DFT-r2SCAN predicts that monoclinic Y2NiSn2 in C2/m, No. 12 has a Bader volume averaged over Y sites of 17.4 Å³, a Bader volume averaged over Ni sites of 19.5 Å³ and a Bader volume averaged over Sn sites of 31.0 Å³.
DFT-PBEsol predicts that Rb2HgF5 in P4/mmm (on the lattice of Cs2HgF5) has a lowest optical phonon frequency at Γ (imaginary shown as negative) of -48.23 1/cm.
DFT-r2SCAN gives monoclinic Cu2InS3 in Cc, No. 9 a ρ of 4.72 g cm⁻³, an energy above the lowest-energy combination of other phases of -4 meV/atom, an atomization energy per atom of 3.71 eV per atom and a density of states at the Fermi level of 0.49 per eV per atom.
DFT-PBEsol predicts that normal spinel MgAl2O4 (-3% biaxial strain parallel to (110), zero out-of-plane strain) has a strain energy of 27.17 meV/atom and a mean biaxial stress (tension positive) of -15.69 GPa.
DFT-HSE06 predicts that trigonal Li3GdP2 in P-3m1, No. 164 has a computed lowest direct bandgap of 1.62 eV.
DFT-r2SCAN predicts that orthorhombic LaAuOTe in Cmme, No. 67 has a compression modulus of 71 GPa.
DFT-r2SCAN gives monoclinic CuMgO2 in C2/m, No. 12 a rigidity modulus of 81 GPa and a modulus of elasticity of 207 GPa.
HSE06 + SOC predicts that the interface of GaAs with In0.25Ga0.75As0.0625P0.9375, (001) orientation, at the in-plane lattice constant of GaAs has a valence band step from In0.25Ga0.75As0.0625P0.9375 to GaAs of 0.352 eV and a computed bandgap of GaAs of 1.30 eV.
DFT-r2SCAN gives monoclinic CsSr(N3)3 in C2/c, No. 15 an ε_s of 7.1.
DFT-r2SCAN predicts that tetragonal V2Co2Pt in P4/mbm, No. 127 has a Bader volume averaged over V sites of 9.1 Å³, a Bader volume averaged over Co sites of 12.2 Å³ and a Bader volume averaged over Pt sites of 18.5 Å³.
DFT-r2SCAN predicts that tetragonal ReAlGe in I4mm, No. 107 has a principal component of the electric field gradient at the rhenium site of -19.3 ×10²¹ V/m², a η_Q(Re) of 0.00, a Re NQCC (absolute value) of 906 MHz, a highest zero-field quadrupole resonance frequency of the Re nuclei of 272 MHz, a principal component of the electric field gradient at the aluminum site of -1.79 ×10²¹ V/m² and a η_Q(Al) of 0.00.
r2SCAN+U gives monoclinic BaAgFeF7 in Cc, No. 9 a B/G of 2.35, a longitudinal wave speed c_L of 3.75 km/s, a sound velocity v_T (shear mode) of 1.95 km/s, a Debye sound velocity v_D of 2.19 km/s, a Debye temperature of 268 K and a minimum lattice thermal conductivity κ_min of 0.72 W/(m K).
r2SCAN+rVV10 gives monoclinic C14H20O3S in C2, No. 5 a V/N of 9.0 Å³ per atom.
DFT-r2SCAN predicts that an orthorhombic ZrMnSi2(0 0 1) slab in Immm, No. 71 (terminated by 2 Zr over ZrSi2 and, on the other side, terminated by Mn2Si4 over 2 Zr) has a mean surface energy γ of 2.07 J m-2 and an average isotropic surface stress (positive = tensile) of 0.8 N/m.
DFT-HSE06 predicts that Al2SeS in Cmmm (1 + 1 superlattice) has a ΔH_f of -0.70 eV per atom.
r2SCAN+U predicts that triclinic Li3MnAl2O6 in P-1, No. 2 has a hole mass m_h at 27° off the b-axis of 5.1 m_0, an effective hole mass along a direction tilted 16° from the c axis of 7.0 m_0 and an effective hole mass along a direction tilted 21° from the normal to the b–c plane of 12 m_0.
DFT (LDA) gives cubic Ca6SnO8 in Fm-3m, No. 225 a lowest optical phonon frequency at Γ (imaginary shown as negative) of 135.6 1/cm.
DFT-r2SCAN predicts that hexagonal MgTiTe2 in P63/mmc, No. 194 (in the MgZrTe2 lattice) (remark: doubtful: the gap is so narrow that the bands may be crossed or inverted) has a computed band gap of 0.09 eV.
DFT-HSE06 predicts that an orthorhombic RuSbAs(1 0 0) slab in Pmn21, No. 31 (terminated by RuSbAs over RuSbAs, from the bulk band edges) has a surface electron affinity (EA) of 4.00 eV.
r2SCAN+rVV10 gives ScGe2(001) [Cmcm] on a Pd4Se(100) [P-421c] substrate, fit 3 a work of separation per unit area of 3.58 J m-2, a minimum distance across the interface d_min of 2.34 angstrom and a contact potential difference V_CPD of -0.703 eV.
r2SCAN+rVV10 predicts that rhombohedral Cs3CeAc3Te8 in R-3m, No. 166 has a Bader volume averaged over Cs sites of 41.3 Å³, a Bader volume averaged over Ce sites of 21.8 Å³, a Bader volume averaged over Ac sites of 27.9 Å³ and a Bader volume averaged over Te sites of 54.4 Å³.
DFT-HSE06 gives Y2ScZn6Al6 in Fmmm (-1.2% uniaxial strain along [001]) a computed band gap of 0.00 eV.
r2SCANh gives orthorhombic CN6O in Pnma, No. 62 a computed band gap of 4.69 eV.
r2SCAN+rVV10 with HSE06 band edges predicts that the Ti(10-10) [P63/mmc]/Y3TaO7(110) [C2221] interface (remark: this method failed a lab check: a barrier's change between two metals on one substrate) has an electron Schottky barrier of 1.16 eV and a hole Schottky barrier of 3.90 eV.
DFT-r2SCAN gives hexagonal ScZrN in P-6m2, No. 187 a V/N of 15.9 Å³ per atom.
r2SCAN+rVV10 predicts that triclinic KTl2TaCl8 in P-1, No. 2 has a ΔH_f of -1.59 eV per atom.
HISS gives a rhombohedral PtAg2Cu4(11-20) slab in R3m, No. 160 (4.1 Å thick film) a vacuum work function of 4.38 eV.
r2SCAN+rVV10 predicts that trigonal RbKPb2Sb2 in P3m1, No. 156 has a 4p orbital population per Rb atom (occupied states) of 6.0, a rubidium 4p band centre (filled states only, valence band top at zero) of -12.41 eV, a 3p orbital population per K atom (occupied states) of 6.0, a potassium 3p band centre (filled states only, valence band top at zero) of -15.06 eV, a 6s orbital population per Pb atom (occupied states) of 1.8 and a lead 6s band centre (filled states only, valence band top at zero) of -8.44 eV.
HSE06 + SOC gives holes in Mg3Ti2O7 in Cmc21 a Seebeck coefficient at 600 K and a carrier concentration of 1e+18 cm⁻³ of 723 μV/K, a Seebeck coefficient at 600 K and a carrier concentration of 1e+19 cm⁻³ of 524 μV/K, a Seebeck coefficient at 600 K and a carrier concentration of 1e+20 cm⁻³ of 328 μV/K and a Seebeck coefficient at 600 K and a carrier concentration of 1e+21 cm⁻³ of 148 μV/K.
DFT-r2SCAN gives trigonal Sc2Mg3Pd4 in P-3m1, No. 164 a wavelength of the dip in R(λ) of 420 nm and a reflectivity at the dip of 38 %.
r2SCAN+rVV10 gives amorphous Sb33Ge5Te62 (remark: a learned potential made the glass; its conductivities tend to be high) a minimum thermal conductivity at 300 K (Cahill-Pohl model) of 0.24 W/(m K), a high-temperature minimum thermal conductivity (Cahill model) of 0.24 W/(m K), a longitudinal wave velocity of 2.23 km/s and a shear wave velocity of 1.20 km/s.
DFT-r2SCAN gives tetragonal SrMgRuGa2 in P4/mmm, No. 123 a 4d orbital population per Ru atom (occupied states) of 7.8, a Ru 4d-band center vs. E_F (occupied states) of -2.66 eV, a 4s orbital population per Ga atom (occupied states) of 1.4, a Ga 4s-band center vs. E_F (occupied states) of -6.48 eV, a 4p orbital population per Ga atom (occupied states) of 2.4 and a Ga 4p-band center vs. E_F (occupied states) of -2.59 eV.